MACE-MPA-0 (machine-learned potential) gives half-Heusler NbCoSb [F-43m] a cell volume (Z = 4) of 210.4 Å³ and a volume per atom of 17.54 Å³.
rSCAN gives monoclinic barium ruthenate [P2_1/m] a cell volume of 139.0 Å³ and a number of atoms in the cell of 10.
PET-MAD-S 1.6 (machine-learned potential) predicts that Cu [Fm-3m] has a cell volume of 45.85 Å³ and a number of atoms in the cell of 4.
PET-MAD-S 1.6+D3(BJ) (machine-learned potential) gives orthorhombic Li2HgSiS2Se2 [Fmm2] a cell volume of 697.4 Å³ and a number of formula units Z of 4.
SCAN gives trigonal PbBiSbO6 [P312] a cell volume (Z = 1) of 137.7 Å³.
r²SCAN gives orthorhombic TlCdSbS3 [Pmn2_1] a cell volume (24 atoms) of 699.1 Å³.
PET-OMat-S (machine-learned potential) gives tetragonal LaMn2Ge2 (lanthanum manganese germanide) [I4/mmm] a cell volume of 182.5 Å³, a number of formula units Z of 2 and a volume per atom of 18.25 Å³.
PBEsol gives monoclinic intermetallic Co2Ni2CuRu2 [Pm] a cell volume of 161.4 Å³ and a number of atoms in the cell of 14.
r²SCAN gives rhombohedral CdTlP3O6 [R3] a cell volume (hexagonal axes) of 564.1 Å³ and a number of formula units Z of 3.
r²SCAN+rVV10 predicts that MnTaTe4 [P2/m] has a cell volume (6 atoms) of 167.6 Å³.
r²SCAN gives trigonal ordered Ge0.5Si0.5O2 [P3_121] a cell volume (18 atoms) of 235.3 Å³ and a volume per atom of 13.07 Å³.
r²SCAN+rVV10 gives orthorhombic Fr2Li2HfPo4 [C222] a cell volume (Z = 2) of 722.7 Å³.
r²SCAN+rVV10 gives monoclinic K2W3Mo3Te6 (potassium tungsten molybdenum telluride) [P2_1/m] a cell volume of 741.4 Å³, a number of formula units Z of 2 and a volume per atom of 26.48 Å³.
PET-OMat-S (machine-learned potential) gives trigonal VMoN2 (vanadium molybdenum nitride) [P3m1] a cell volume of 75.14 Å³ and a number of atoms in the cell of 8.
HSE06 predicts that tetragonal CuInI4 (copper indium iodide) [I-4] has a cell volume of 518.3 Å³, a number of atoms in the cell of 12 and a volume per atom of 43.19 Å³.
r²SCAN+D3(BJ) gives orthorhombic Si4H11NO2Te [Pmn2_1] a cell volume of 524.7 Å³ and a number of formula units Z of 2.
PBEsol gives orthorhombic Cs2SnBrCl3I2 [Fmm2] a cell volume of 1293 Å³, a number of atoms in the cell of 36 and a volume per atom of 35.91 Å³.
r²SCAN gives RhIr2Ga6 [P-3m1] a cell volume of 151.4 Å³, a number of atoms in the cell of 9 and a volume per atom of 16.82 Å³.
r²SCAN predicts that LiCuIn2S4 [I-4] has a cell volume (Z = 2) of 350.7 Å³.
LDA predicts that tetragonal intermetallic SrYCd4 [I-4m2] has a cell volume of 313.8 Å³ and a number of atoms in the cell of 12.
PET-OMat-S (machine-learned potential) predicts that tetragonal intermetallic CaPdAuAg [I-4m2] has a cell volume (Z = 2) of 153.8 Å³ and a volume per atom of 19.23 Å³.
PBE predicts that rhombohedral intermetallic FeCoPtNi [R3m] has a cell volume (hexagonal axes, 12 atoms) of 152.0 Å³.
r²SCAN+rVV10 gives Lu2Ta2W3Re2 [I4/mmm] a cell volume (Z = 2) of 326.9 Å³.
r²SCAN+rVV10 predicts that orthorhombic intermetallic Y2InAl2 [Cmmm] has a cell volume (Z = 2) of 228.4 Å³ and a volume per atom of 22.84 Å³.
LDA gives Ca2GaAl [Cmcm] a cell volume of 368.0 Å³, a number of formula units Z of 4 and a volume per atom of 23.00 Å³.
r²SCAN gives Ti7B4C5 [R-3m] a cell volume (hexagonal axes) of 457.9 Å³, a number of atoms in the cell of 48 and a volume per atom of 9.540 Å³.
r²SCAN gives CuBr [Fm-3m] a cell volume (8 atoms) of 154.3 Å³.
PET-OMat-S (machine-learned potential) predicts that monoclinic intermetallic CoPd [P2_1/m] has a cell volume of 53.36 Å³, a number of formula units Z of 2 and a volume per atom of 13.34 Å³.
r²SCAN gives cubic ReO3 [Pm-3m] a cell volume of 53.36 Å³, a number of atoms in the cell of 4 and a volume per atom of 13.34 Å³.
r²SCAN predicts that monoclinic intermetallic Co2Cu3Au3 [P2/m] has a cell volume of 112.0 Å³, a number of formula units Z of 1 and a volume per atom of 14.00 Å³.
r²SCAN+D4 gives hexagonal yttrium(III) bromide [P6_3/mmc] a cell volume (Z = 2) of 312.8 Å³.
AM05 predicts that hexagonal intermetallic LaCdPb [P6_3mc] has a cell volume (Z = 2) of 169.4 Å³.